GGA-PBE run on C15b AuBe₅ finished: total spin moment = 0.00 μB per formula unit
r2SCAN+rVV10 run on Ca1 O3 Ti1 (R-3) finished: magnetic moment = 0.00 μB per formula unit
r2SCAN+U run on Al2 Co1 Fe3 O8 (Imm2) finished: total magnetic moment = 3.00 μB per formula unit
GGA-PBE run on Fe7 Ga16 Ti6 (I4/mmm) (remark: another spin order may be lower) finished: magnetic moment = 1.54 μB/formula unit
r²SCAN run on Ge2 La5 Ni1 (Pbam) finished: magnetic moment = 0.00 μB per formula unit
DFT-LDA run on Co1 Ge1 Ti2 (F-43m) (remark: another spin order may be lower) finished: total spin moment = 2.77 μB/formula unit
r2SCAN+rVV10 run on Bi1 Se2 Tl1 (P-3m1) finished: total spin moment per formula unit = 0.00 μB
r2SCAN+U run on Co4 F15 (P2/m) (remark: the magnetic order is undecided) finished: total spin moment = 0.00 μB per formula unit
r2SCAN+rVV10 run on N4 Nb3 O2 Rb1 (C2/c) finished: net moment per formula unit = 0.00 μB
r2SCAN+rVV10 run on Cl6 Ta1 Tl1 (F-43m) finished: magnetic moment per formula unit = 0.00 μB
r²SCAN run on Ir3 O11 Pb2 Sr1 (Pn-3) (remark: the magnetic order is undecided) finished: total spin moment per formula unit = 0.28 μB
r²SCAN run on As1 Ce1 Te1 (Pnma) finished: magnetic moment per formula unit = 1.00 μB
r2SCAN+rVV10 run on Ba16 Hf8 S35 (P1) finished: net moment = 0.00 μB/formula unit
r2SCAN+rVV10 run on Ag2 As1 Rb1 (P4/nmm) finished: net moment per formula unit = 0.00 μB
r2SCAN+D4 run on Ge1 Se4 Si1 (P2₁) finished: magnetic moment per formula unit = 0.00 μB
r²SCAN run on Ni1 Ti1 Zn5 (P4/mmm) finished: magnetic moment = 0.00 μB per formula unit
r²SCAN run on Cr3 Lu1 Mg2 S8 (R-3m) finished: magnetic moment = 0.00 μB/formula unit
r2SCANh run on Lu3 O7 Ta1 (R3m) finished: total spin moment = 0.00 μB per formula unit
HSE run on Se3 Te1 Zn4 (I-42m) finished: total spin moment per formula unit = 0.00 μB
r²SCAN run on H1 Mn1 Pd4 (Amm2) finished: total spin moment = 4.94 μB per formula unit
GGA-PBE run on Fe4 Mn3 Ni1 (C2/m) (remark: doubtful; another spin order may be lower) finished: total magnetic moment = 13.27 μB per formula unit
GGA-PBEsol run on B6 Fe4 La3 Ru4 (Fmm2) (remark: another spin order may be lower) finished: total spin moment = 2.68 μB per formula unit
r2SCAN+U run on Sr3Cr2W2O12 (Pn-3m) finished: net moment = 0.00 μB/formula unit
GGA-PBEsol run on Br1 I5 Rb2 V1 (I4mm) (remark: another spin order may be lower) finished: net magnetic moment = 1.01 μB per formula unit
GGA-PBEsol run on MnFePtNi (Cmmm) (remark: another spin order may be lower) finished: total magnetic moment per formula unit = 6.77 μB
r²SCAN run on C2 Ga1 V5 (Amm2) finished: magnetic moment = 0.00 μB per formula unit
r²SCAN run on Hg1 Li3 (I-43m) finished: magnetic moment = 0.00 μB/formula unit
r²SCAN run on CdZn3Ni8O16 (P-4m2) (remark: another spin order may be lower) finished: magnetic moment = 8.01 μB per formula unit
r2SCAN+D4 run on HfTe2 (P63mc) finished: net magnetic moment = 0.00 μB per formula unit
r²SCAN run on Cu8Sn (I4/mmm) finished: total magnetic moment = 0.00 μB/formula unit
r²SCAN run on Au1 Co1 O2 (P6₃/mmc) finished: net magnetisation per formula unit = 0.00 μB
PBEsol+U run on KFeF3 (I4/mcm) (remark: other calculations of this phase find no net moment) finished: magnetic moment per formula unit = 4.0 μB